Within r²SCAN+U, MoBO3 [C2/c] is found to have a phonon mean free path at 50% cumulative lattice thermal conductivity at 300 K (BTE, r2SCAN+U) of 165.9 nm and a relative weight of four-phonon processes in the scattering of heat-conducting phonons at 300 K (r2SCAN+U Boltzmann transport) of 2.0 %.